Q: What does HSE give for Cs1 Pa1 Po3 in Pm-3m?
A: The computed least direct gap is 0.67 eV and the computed band gap with spin-orbit coupling is 0.00 eV.

Task: estimate the r2SCAN+rVV10 result for Bi2 Ga1 In1 in C2/m.
Answer: elastic constant (C46) 1.6 GPa

Task: estimate the r2SCANh result for cesium tellurate (Cs2TeO4) in Pnma.
Answer: volume 23.8 Å³/atom

Task: estimate the r²SCAN result for Ga2 Mg2 Ni3 in R-3m.
Answer: electrons per atom (filled shells, Ni 3d) 9.0, band centre from the Fermi level (filled shells, Ni 3d) -1.76 eV, electrons per atom (filled shells, Ga 4s) 1.3, band centre from the Fermi level (filled shells, Ga 4s) -6.70 eV, electrons per atom (filled shells, Ga 4p) 2.6 and band centre from the Fermi level (filled shells, Ga 4p) -3.32 eV

Q: What does rVV10 give for 3R-niobium disulfide (+1.5% shear strain between [11-20] and [1-100])?
A: The lowest optical phonon at the zone centre (negative if imaginary) is 201.7 cm⁻¹.

Task: estimate the r²SCAN result for Ag1 As3 Ge2 in Cc.
Answer: states at the Fermi level 0.052 per eV per atom

Task: estimate the r²SCAN result for chromium dinitride (CrN2) in P-6m2 (at 300 K).
Answer: lattice thermal conductivity within one 100 nm grain (a) 71 W/(m K), lattice thermal conductivity within one 100 nm grain (b) 71 W/(m K) and lattice thermal conductivity within one 100 nm grain (c) 84 W/(m K)

Q: What does r²SCAN give for Al on Ti's site next to Mg on Ti's site in anatase TiO2 in I41/amd?
A: The metastable transition level above valence band (-1/-2) is 0.67 eV and the metastable transition level above valence band (-2/-3) is 0.44 eV.

Task: estimate the HSE03 result for Ag1 Ir1 Mo5 Ti1 in Pmm2.
Answer: computed band gap 0.00 eV

Task: estimate the r²SCAN result for Ag1 La1 Y2 in P4/mmm.
Answer: plasma frequency 3.30 eV, rms Fermi velocity 3.09 ×10⁵ m/s, resistivity times mean free path 15.5 ×10⁻¹⁶ Ω m², lowest plasma frequency 2.53 eV, highest plasma frequency 3.62 eV and resistivity times mean free path along best axis 13.5 ×10⁻¹⁶ Ω m²

Task: estimate the r2SCAN+rVV10 result for C1 F1 Ga1 O3 in P-1.
Answer: volume 10.5 Å³/atom

Q: What does r²SCAN give for Ga1 Mn1 Pt1 Ti1 in F-43m?
A: The interband ε2 (3 eV) is 14 and the interband ε2 (5 eV) is 11.